Calculated properties

## tetragonal zirconium(IV) oxide
r²SCAN+rVV10 results
total magnetic moment: 0.00 μB/formula unit